Calculated properties

HSE06 predicts that W2IrPt (P4/mmm) has a density of states N(E) averaged over approximately EF ± 0.2 eV of 0.447 states/eV per atom and a mean magnitude of the group velocity on the Fermi surface of 5.788 10⁵ m/s. r2SCAN predicts that a (110)-oriented surface of CrAl (P4/nmm) (12.6-Å-thick slab) has a density of states N(E) averaged over approximately EF ± 0.2 eV of 0.568 states/eV per atom.